Calculated properties

r2SCAN gives hexagonal PrPdHg (space group P$\bar{6}$2m) an electron occupation of the 5d subshell per praseodymium atom of 2.3, an occupied Pr 5d band centre relative to E$_{F}$ of -2.27 eV, an electron occupation of the 4d subshell per palladium atom of 9.4, an occupied Pd 4d band centre relative to E$_{F}$ of -3.09 eV, an electron occupation of the 5d subshell per mercury atom of 9.9 and an occupied Hg 5d band centre relative to E$_{F}$ of -7.69 eV.